{"formula": "monoclinic IrRhNi", "sg": "C2/m", "xc": "r²SCAN with spin–orbit coupling", "magnetic anisotropy constant [MJ/m³]": 1.15, "magnetic anisotropy energy [meV per magnetic atom]": 0.14, "magnetic anisotropy field [T]": 9.3, "magnetic hardness parameter": 3.89, "bound on the energy product [kJ/m³]": 19, "spin magnetisation [T]": 0.31}